Simulation summary

crystal; space group; method; mean imaginary relative permittivity ε″ due to interband transitions in the 800–2500 nm range; average 700–1350 nm optical absorption per particle volume for a small spherical nanoparticle in water [μm² per μm³]; average 400–700 nm optical absorption per particle volume for a small spherical nanoparticle in water [μm² per μm³]
Y3Pd2Si3; Cmcm; DFT-r2SCAN; 27.7; 6.1; 16.9
Ni₄SiB; No. 62; DFT-r2SCAN; 27.4; 6.6; 16.2